L12 Ni$_{3}$Fe in Pm$\bar{3}$m, #221, $\mathrm{Na_{Ni}}$ defect, 1/24 substitution
functional: PBEsol
energy of substitution: 2.95 eV

BaCa2PdO5 in Immm
functional: r2SCAN
PDOS(E$_{F}$) of barium 5d orbitals per eV per atom of Ba: 0.003
PDOS(E$_{F}$) of calcium 3d orbitals per eV per atom of Ca: 0.006
PDOS(E$_{F}$) of palladium 4d orbitals per eV per atom of Pd: 0.19
PDOS(E$_{F}$) of oxygen 2p orbitals per eV per atom of O: 0.056

Si$_{2}$H$_{7}$NS in Cc, #9, +1.5% biaxial strain parallel to (001)
functional: r²SCAN+rVV10
lattice constant a: 6.262 Å
b: 10.67 Å
cell length c: 8.342 Å
crystallographic density D$_{x}$: 1.352 g/cm³
avg. NN distance r$_{NN}$: 1.376 Å
shortest N nearest-neighbour distance: 1.028 Å

KNp$_{2}$Se$_{6}$ in Immm, #71
functional: r²SCAN+rVV10
imaginary dielectric function ε$_{2}$ (interband only) at 0.5 eV: 6.0
imaginary dielectric function ε$_{2}$ (interband only) at 0.75 eV: 4.8
imaginary dielectric function ε$_{2}$ (interband only) at 1 eV: 1.9
imaginary dielectric function ε$_{2}$ (interband only) at 1.25 eV: 2.4
imaginary dielectric function ε$_{2}$ (interband only) at 1.5 eV: 2.1
imaginary dielectric function ε$_{2}$ (interband only) at 2 eV: 1.9

In2B3As4Sb in Cm
functional: LDA
formation energy from the elements: 0.18 eV atom⁻¹

Ba2Ag2Te3 in C2/m
functional: r2SCAN
net magnetic moment μ: 0.00 μB per atom

Mg2BiAsO6 in Cmcm
functional: HSE06
theoretical energy band gap: 4.85 eV

MnTaS$_{4}$ in P2/m, #10
functional: r²SCAN+rVV10
11 component of the elastic stiffness tensor in Voigt notation: 127 GPa
12 component of the elastic stiffness tensor in Voigt notation: 22.9 GPa
13 component of the elastic stiffness tensor in Voigt notation: 13.9 GPa
22 component of the elastic stiffness tensor in Voigt notation: 128 GPa
23 component of the elastic stiffness tensor in Voigt notation: 11.5 GPa
33 component of the elastic stiffness tensor in Voigt notation: 39.3 GPa

CsTlPdBr$_{4}$ in Pmmm, #47
functional: r²SCAN+rVV10
valence-band separation E$_{v1}$ − E$_{v2}$: 0.05 eV

NbCuZnAl in Pmmm, #47
functional: r2SCAN
PDOS(E$_{F}$) of niobium 4d orbitals per eV per atom of Nb: 1.14
PDOS(E$_{F}$) of copper 3d orbitals per eV per atom of Cu: 0.15
PDOS(E$_{F}$) of zinc 3d orbitals per eV per atom of Zn: 0.017
PDOS(E$_{F}$) of aluminum 3p orbitals per eV per atom of Al: 0.12

B2 rubidium bromide, holes
functional: HSE06 + SOC
absolute Seebeck coefficient S(T = 900 K) at doping level N = 1e+18 cm⁻³: 877 uV/K
absolute Seebeck coefficient S(T = 900 K) at doping level N = 1e+19 cm⁻³: 678 uV/K
absolute Seebeck coefficient S(T = 900 K) at doping level N = 1e+20 cm⁻³: 480 uV/K
absolute Seebeck coefficient S(T = 900 K) at doping level N = 1e+21 cm⁻³: 283 uV/K

InAl$_{2}$P$_{3}$ in I$\bar{4}$m2, #119, +3% axial strain in the [001] direction
functional: r2SCAN
wavenumber of the lowest-lying optical phonon at the Brillouin zone centre (negative if imaginary): 91.58 cm^-1
average κ$_{L}$ at room temperature: 34.43 W/(m K)
κ$_{L}$ perpendicular to c at room temperature: 40.22 W/(m K)
Tr(κ$_{L}$)/3 at room temperature with zero isotopic mass variance: 34.51 W/(m K)

ordered Rb$_{0.75}$K$_{0.25}$Br in Cmmm, #65
functional: HSE06
theoretical lowest direct bandgap: 5.55 eV
theoretical band gap with SOC: 5.37 eV
theoretical E$_{g}$^dir (with SOC): 5.37 eV

Mn2ZnAs2 in P-3m1
functional: optB86b-vdW
Mn spin moment: 3.15 Bohr magnetons

Ba$_{3}$SrPt$_{2}$O$_{9}$ in P$\bar{3}$m1, #164
functional: r2SCAN
remark: has imaginary modes; may be too low, without LO-TO splitting
max. phonon frequency: 758 cm^-1

Cs$_{4}$H$_{2}$S in I$\bar{4}$2d, #122
functional: r²SCAN+rVV10
EFG tensor eigenvalue V$_{zz}$ for Cs: -7.84 ×10²¹ V/m²
EFG asymmetry parameter η at the Cs site: 0.75
magnitude of the Cs quadrupole coupling constant: 0.650 MHz
highest Cs NQR frequency: 0.131 MHz
EFG tensor eigenvalue V$_{zz}$ for H: -0.038 ×10²¹ V/m²
EFG asymmetry parameter η at the H site: 0.44

lutetium dodecaboride(0 0 1) in Fm$\bar{3}$m, #225, slab thickness = 3.7 Å
functional: rev-vdW-DF2
remark: doubtful: it includes the strain energy of another functional's geometry
γ$_{surf}$: 3.95 J/m2

Ca$_{3}$Au$_{2}$Ga in P4/mmm, #123
functional: r2SCAN
density of states at the Fermi level with spin-orbit coupling: 0.62 per eV per atom

Fe$_{3}$V$_{2}$Sb(PO$_{4}$)$_{6}$ in R3, #146
functional: r²SCAN+U
theoretical lowest direct bandgap: 0.91 eV
theoretical band gap with SOC: 0.88 eV

CuAuSbTe in R-3m
functional: r2SCAN
3d orbital population per Cu atom (occupied states): 9.7
E$_{F}$-referenced center of mass of the occupied Cu 3d partial DOS: -2.80 eV
5d orbital population per Au atom (occupied states): 9.6
E$_{F}$-referenced center of mass of the occupied Au 5d partial DOS: -4.97 eV
5s orbital population per Sb atom (occupied states): 1.9
E$_{F}$-referenced center of mass of the occupied Sb 5s partial DOS: -9.12 eV

SmTbY$_{2}$N$_{4}$ in P2/m, #10
functional: r2SCAN
DOS effective mass m$_{d}$* of the conduction band: 0.52 m_0
effective conduction band density of states (300 K): 9.3e+18 per cm³
energy offset of the second conduction band from the first: 0.00 eV
effective hole mass: 0.50 m_0
hole DOS effective mass: 1.1 m_0
N$_{v}$ at room temperature: 2.9e+19 per cm³

SmPd₂Al₃ in P6/mmm
functional: r2SCAN
average phonon frequency of the Sm atoms: 102 cm^-1
average phonon frequency of the Pd atoms: 118 cm^-1
average phonon frequency of the Al atoms: 257 cm^-1

CaNi2O3(O2) in Pmmn
functional: r2SCAN
energy above the convex hull: 161 meV atom⁻¹
cohesion energy: 4.59 eV atom⁻¹
crystallographic density D$_{x}$: 3.86 g/cm³

KF·2H2O in Pmc21
functional: HSE06
theoretical energy band gap: 7.27 eV